Task: estimate the r2SCAN+rVV10 shifted to the HSE06 gap result for trigonal TlPbPmBr₆ (P-31c, No. 163).
Answer: refractive index at long wavelengths 2.00, electronic permittivity 4.01, refractive index at 589 nm 2.08, birefringence at long wavelengths 0.045, birefringence at 589 nm 0.052 and Abbe number 18

Task: estimate the r2SCAN+U+rVV10 shifted to the HSE06 gap result for triclinic PbFeBrCl₄ (P-1, No. 2).
Answer: refractive index at long wavelengths 1.99, electronic permittivity 3.98, refractive index at 589 nm 2.12, birefringence at long wavelengths 0.126, birefringence at 589 nm 0.164 and onset of direct absorption at 1 per μm 2.78 eV

Measurements on MnSO4·5H2O (P-1) find a refractive index of 1.51 (jokokuite, at 589 nm, biaxial crystal).
Task: estimate the r2SCAN+U+rVV10 shifted to the HSE06 gap result for jokokuite (MnSO₄·5H₂O).
Answer: refractive index at long wavelengths 1.53, electronic permittivity 2.33, refractive index at 589 nm 1.54, birefringence at long wavelengths 0.015, birefringence at 589 nm 0.015 and Abbe number 80

Q: What does r2SCAN shifted to the HSE06 gap give for vacancy-ordered double perovskite K₂PdCl₆ (Fm-3m, No. 225)?
A: The refractive index at long wavelengths is 2.03, the electronic permittivity is 4.14, the refractive index at 589 nm is 2.22, the onset of direct absorption at 1 per μm is 2.82 eV, the computed onset above band gap is 0.58 eV and the onset of direct absorption at 10 per μm is 2.96 eV.

Task: estimate the r2SCAN shifted to the HSE06 gap result for rhombohedral PuWO₆ (R-3, No. 148).
Answer: refractive index at long wavelengths 2.54, electronic permittivity 6.43, refractive index at 589 nm 2.82, birefringence at long wavelengths 0.149, birefringence at 589 nm 0.282 and onset of direct absorption at 1 per μm 2.24 eV

Experimentally, CaF2 (Fm-3m) has a refractive index of 1.4 (average value) and an electronic permittivity of 2.04.
Task: estimate the r2SCAN shifted to the HSE06 gap result for fluorite CaF₂.
Answer: refractive index at long wavelengths 1.46, electronic permittivity 2.14, refractive index at 589 nm 1.47, Abbe number 110, onset of direct absorption at 1 per μm 9.72 eV and computed onset above band gap 0.27 eV

Q: What does r2SCAN shifted to the HSE06 gap give for hexagonal Na₃TmSi₂O₇ (P6₃, No. 173)?
A: The refractive index at long wavelengths is 1.58, the electronic permittivity is 2.50, the refractive index at 589 nm is 1.60, the birefringence at long wavelengths is 0.003, the birefringence at 589 nm is 0.004 and the Abbe number is 61.

Task: estimate the r2SCAN shifted to the HSE06 gap result for tetragonal NaLaTc₂O₈ (I-4, No. 82).
Answer: refractive index at long wavelengths 2.22, electronic permittivity 4.91, refractive index at 589 nm 2.12, birefringence at long wavelengths 0.097, birefringence at 589 nm 0.236 and onset of direct absorption at 1 per μm 1.72 eV

Q: What does r2SCAN shifted to the HSE06 gap give for orthorhombic YMnInS₃ (Pnma, No. 62)?
A: The refractive index at long wavelengths is 2.92, the electronic permittivity is 8.50, the refractive index at 589 nm is 3.52, the birefringence at long wavelengths is 0.199, the birefringence at 589 nm is 0.488 and the onset of direct absorption at 1 per μm is 1.86 eV.

Task: estimate the r2SCAN+rVV10 shifted to the HSE06 gap result for monoclinic Cs₂KInI₄ (P2/m, No. 10).
Answer: refractive index at long wavelengths 1.89, electronic permittivity 3.56, refractive index at 589 nm 1.96, birefringence at long wavelengths 0.013, birefringence at 589 nm 0.015 and Abbe number 16

Task: estimate the r2SCAN shifted to the HSE06 gap result for hexagonal AlVO₄ (P6₃mc, No. 186).
Answer: refractive index at long wavelengths 1.62, electronic permittivity 2.63, refractive index at 589 nm 1.66, birefringence at long wavelengths 0.001, birefringence at 589 nm 0.002 and Abbe number 23

Task: estimate the r2SCAN+rVV10 shifted to the HSE06 gap result for orthorhombic SrSc₂Te₄ (Pnma, No. 62).
Answer: refractive index at long wavelengths 3.03, electronic permittivity 9.19, refractive index at 589 nm 3.85, birefringence at long wavelengths 0.096, birefringence at 589 nm 0.272 and onset of direct absorption at 1 per μm 1.61 eV

Q: What does r2SCAN shifted to the HSE06 gap give for Fr2Bi2O5 (P1)?
A: The refractive index at long wavelengths is 1.95, the electronic permittivity is 3.80, the refractive index at 589 nm is 2.04, the birefringence at long wavelengths is 0.111, the birefringence at 589 nm is 0.159 and the Abbe number is 12.

Q: What does r2SCAN shifted to the HSE06 gap give for orthorhombic Ag(O₂)F (C222₁, No. 20)?
A: The refractive index at long wavelengths is 2.10, the electronic permittivity is 4.40, the refractive index at 589 nm is 2.51, the birefringence at long wavelengths is 0.580, the birefringence at 589 nm is 0.853 and the onset of direct absorption at 1 per μm is 2.43 eV.

Q: What does r2SCAN+U+rVV10 shifted to the HSE06 gap give for orthorhombic C₃H₇MnNO₇ (P2₁2₁2₁, No. 19)?
A: The refractive index at long wavelengths is 1.54, the electronic permittivity is 2.38, the refractive index at 589 nm is 1.56, the birefringence at long wavelengths is 0.048, the birefringence at 589 nm is 0.050 and the Abbe number is 51.

Q: What does r2SCAN+rVV10 shifted to the HSE06 gap give for triclinic C₁₀H₁₃NO₅ (P-1, No. 2)?
A: The refractive index at long wavelengths is 1.68, the electronic permittivity is 2.82, the refractive index at 589 nm is 1.71, the birefringence at long wavelengths is 0.194, the birefringence at 589 nm is 0.214 and the Abbe number is 34.

Q: What does r2SCAN shifted to the HSE06 gap give for monoclinic K₃Y₂RhO₆ (C2/m, No. 12)?
A: The refractive index at long wavelengths is 1.93, the electronic permittivity is 3.74, the refractive index at 589 nm is 1.98, the birefringence at long wavelengths is 0.106, the birefringence at 589 nm is 0.122 and the Abbe number is 28.

Q: What does r2SCAN shifted to the HSE06 gap give for monoclinic Pr₃Si₂S₈Br (C2/c, No. 15)?
A: The refractive index at long wavelengths is 2.37, the electronic permittivity is 5.60, the refractive index at 589 nm is 2.47, the birefringence at long wavelengths is 0.026, the birefringence at 589 nm is 0.033 and the Abbe number is 17.

Q: What does r2SCAN shifted to the HSE06 gap give for PbRuF5 (C2/c)?
A: The refractive index at long wavelengths is 1.70, the electronic permittivity is 2.90, the refractive index at 589 nm is 1.74, the birefringence at long wavelengths is 0.050, the birefringence at 589 nm is 0.059 and the onset of direct absorption at 1 per μm is 3.62 eV.

Q: What does r2SCAN shifted to the HSE06 gap give for rhombohedral Tl₂U₃TiO₁₂ (R-3m, No. 166)?
A: The refractive index at long wavelengths is 2.11, the electronic permittivity is 4.44, the refractive index at 589 nm is 2.18, the birefringence at long wavelengths is 0.039, the birefringence at 589 nm is 0.033 and the Abbe number is 20.

Q: What does r2SCAN shifted to the HSE06 gap give for tetragonal SnRuSbO₆ (P4₂nm, No. 102)?
A: The refractive index at long wavelengths is 2.24, the electronic permittivity is 5.03, the refractive index at 589 nm is 2.45, the birefringence at long wavelengths is 0.225, the birefringence at 589 nm is 0.381 and the onset of direct absorption at 1 per μm is 2.06 eV.

Task: estimate the r2SCAN shifted to the HSE06 gap result for trigonal BaPdRhO₆ (P312, No. 149).
Answer: refractive index at long wavelengths 3.01, electronic permittivity 9.08, refractive index at 589 nm 1.28, birefringence at long wavelengths 0.511, birefringence at 589 nm 1.377 and onset of direct absorption at 1 per μm 1.22 eV

Q: What does r2SCAN shifted to the HSE06 gap + SOC give for tetragonal Pb(PF₆)₂ (P-4m2, No. 115)?
A: The refractive index at long wavelengths is 1.46, the electronic permittivity is 2.12, the refractive index at 589 nm is 1.47, the birefringence at long wavelengths is 0.001, the birefringence at 589 nm is 0.001 and the Abbe number is 65.

Task: estimate the r2SCAN shifted to the HSE06 gap result for monoclinic ordered Rb₀.₅Na₁.₅CuP (Pm, No. 6).
Answer: refractive index at long wavelengths 2.70, electronic permittivity 7.27, refractive index at 589 nm 3.30, birefringence at long wavelengths 0.704, birefringence at 589 nm 1.349 and onset of direct absorption at 1 per μm 1.57 eV